DFT results

PdPtCu2 (Cmmm)
functional: r2SCAN
abs. cross section per particle volume (small sphere in water, 400–700 nm): 19 μm²/μm³
abs. cross section per particle volume (small sphere in water, 700–1350 nm): 4.2 μm²/μm³

SbSiSe3 (R-3), holes
functional: HSE06 with spin–orbit coupling
peak thermoelectric power factor per relaxation time at room temperature: 5.1 ×10¹⁰ W/(m K² s)
peak thermoelectric power factor per relaxation time at 600 K: 15 ×10¹⁰ W/(m K² s)
peak thermoelectric power factor per relaxation time at 900 K: 30 ×10¹⁰ W/(m K² s)

MgPd3Au2 (Cmmm)
functional: r2SCAN
real part of the dielectric constant at a wavelength of 633 nm: -5.1
Im(ε) at 633 nm: 18

YTaO4 (I41/amd)
functional: PET-MAD-S 1.6+D3(BJ) (machine-learned potential)
lowest Γ-point phonon frequency excluding acoustic modes (imaginary reported as negative): 69.41 cm-1
κl,avg (300 K): 3.762 W/(m K)
lattice thermal conductivity perpendicular to the c axis at room temperature: 3.358 W/(m K)
c-axis κ_lat at room temperature: 4.570 W/(m K)
average lattice thermal conductivity of the isotopically pure crystal at room temperature: 3.764 W/(m K)

Ga2Te5 (I4/m)
functional: r2SCAN and r2SCAN+rVV10
total (electronic + ionic) dielectric constant: 22

LaY4Te5 (Immm)
functional: r2SCAN+rVV10
450 nm reflectance: 10 %
550 nm reflectance: 23 %
633 nm reflectance: 42 %
650 nm reflectance: 45 %

Y8P6N (Fm-3m)
functional: r2SCAN
maximum on-site magnetic moment: 0.04 Bohr magnetons
saturation magnetic polarisation Js: 0.04 T
absolute value of the spin polarization at EF: 20 %

HgCu4 (I4/m)
functional: optB88-vdW
density of states N(E) averaged over approximately EF ± 0.2 eV: 0.273 states/eV per atom

NaLiNb2O4 (P-3m1), temperature: 300 K
functional: r2SCAN
phonon frequency below which 50% of the heat is carried: 169 cm-1
phonon frequency below which 90% of the heat is carried: 283 cm-1

TbRhGe (Pnma)
functional: r2SCAN
450 nm reflectance: 43 %
550 nm reflectance: 46 %
633 nm reflectance: 44 %
650 nm reflectance: 43 %

NiCu2Sn4 (C2/m)
functional: PET-OMat-S (machine-learned potential)
lowest Γ-point phonon frequency excluding acoustic modes (imaginary reported as negative): 52.92 cm-1

Zr3Al3C (Fd-3m)
functional: r2SCAN
abs. cross section per particle volume (small sphere in water, 400–700 nm): 11 μm²/μm³
abs. cross section per particle volume (small sphere in water, 700–1350 nm): 6.5 μm²/μm³

LaCoCu2 (R3m)
functional: HSE06
lowest Γ-point phonon frequency excluding acoustic modes (imaginary reported as negative): 72.24 cm-1

Ca2Cu2Ge3 (Cmcm)
functional: r2SCAN
450 nm reflectance: 48 %
550 nm reflectance: 44 %
633 nm reflectance: 39 %
650 nm reflectance: 38 %

K2YO6I (Fm-3m), (001)-plane biaxial strain: +1%
functional: PBEsol
calculated lowest direct band-gap energy E_dir: 2.116 eV

CrB-type NiB(010) deposited on fcc Cu(111), coincidence cell 4
functional: r2SCAN+rVV10
work of separation (WoS): 2.96 J/m^2
shortest interatomic distance across the interface: 2.27 angstrom
Φ(film) − Φ(substrate): 0.288 eV